1. alpha-cadmium diphosphide, selenium substituting for phosphorus (Se(P)), site 4a at 0.01 0.73 0.15, in the growth that favours it most: r2SCAN with HSE06 band edges (remark: further charges may be stable) defect formation energy ΔHD,q (q = +1, EF = EV) 0.44 eV, defect formation energy ΔHD,q (q = 0, EF = EV) 1.89 eV, defect formation energy ΔHD,q (q = -1, EF = EV) 3.33 eV